Computed values

* WTeSe3Br [P-1]: r2SCAN+rVV10 ΔE_hull 44 meV per atom, cohesive energy 3.77 eV/atom, density 6.48 g/cm³, formation enthalpy with spin-orbit coupling -0.336 eV/atom
* α-(UO₂)₂(C₂O₄)(OH)₂·2H₂O, electrons as charge carriers: r2SCAN+SOC (remark: The electrons are so heavy that they may hop rather than move in bands, which the calculation assumes) 600 K Seebeck coefficient when doped to 1e+18 carriers per cubic centimeter -853 uV/K, 600 K Seebeck coefficient when doped to 1e+19 carriers per cubic centimeter -654 uV/K, 600 K Seebeck coefficient when doped to 1e+20 carriers per cubic centimeter -456 uV/K, 600 K Seebeck coefficient when doped to 1e+21 carriers per cubic centimeter -254 uV/K
* Y₃Cu₄Al₂ [C2/m, No. 12]: r²SCAN interband part of Im ε(ω) at a photon energy of 3 eV 7.5, interband part of Im ε(ω) at a photon energy of 5 eV 8.0
* Be₂SnGeAs₄ [I4̄, No. 82], point defect Al_Ge, at the chemical potential limit most favorable to the defect: r2SCAN with HSE06 band edges defect formation energy at the valence band maximum (q = 0) 0.35 eV, defect formation energy at the valence band maximum (q = -1) 0.38 eV
* ordered MgSe₀.₂S₀.₈ [I4/mmm, No. 139], point defect Va_Se, at the chemical potential limit most favorable to the defect: r2SCAN with HSE06 band edges (remark: further charges may be stable) defect formation energy at the valence band maximum (q = +2) -3.08 eV, defect formation energy at the valence band maximum (q = +1) -1.15 eV, defect formation energy at the valence band maximum (q = 0) 1.19 eV
* CaFeV(P₂O₇)₂ [P1, No. 1]: r2SCAN+U shifted to the HSE06 gap refractive index n (λ → ∞) 1.71, electronic part of the relative permittivity (ε_el) 2.91, refractive index at 589 nm 1.76, double refraction at long wavelengths 0.052, birefringence Δn at 589 nm 0.073, photon energy at which the direct absorption coefficient reaches 1 μm⁻¹ 2.38 eV
* Mg₃Cu₂Zn₂P₄ [P3̄m1, No. 164], electrons as charge carriers: HSE06+SOC maximum PF/τ at 300 K 11 ×10¹⁰ W/(m K² s), maximum PF/τ at 600 K 25 ×10¹⁰ W/(m K² s), maximum PF/τ at 900 K 44 ×10¹⁰ W/(m K² s)
* GdPt₃ [Pm3̄m, No. 221]: r²SCAN unscreened plasma frequency 4.80 eV, rms band velocity at the Fermi level 4.73 ×10⁵ m/s, ρ·λ 11.6 ×10⁻¹⁶ Ω m²
* Sr₂Cu₃ZnGe₄ [P4̄m2, No. 115]: r²SCAN (remark: metallic, and in good metals electrons carry most of the heat) ratio of bulk to shear moduli (K/G) 1.89, longitudinal elastic wave velocity (v_l) 4.53 km/s, shear wave velocity 2.52 km/s, Debye velocity 2.81 km/s, Debye temperature θ_D 315 K, κ_L,min 0.75 W/m-K
* Gd2OsIrP2O2 [P-4m2]: r²SCAN R(450 nm) 40 %, R(550 nm) 45 %, R(633 nm) 41 %, R(650 nm) 40 %
* YOS [Cmce, No. 64], at 600 kelvin: r²SCAN median mean free path of heat carriers 4.2 nm, median heat-carrier speed 3.4 km/s, τ_median of heat-conducting phonons 1.4 ps
* Ra₂ZnF₆ [P3̄m1, No. 164], fixed Ba₂ZnF₆ cell: r²SCAN (remark: without LO-TO splitting) highest-frequency Γ mode without LO–TO splitting 466 1/cm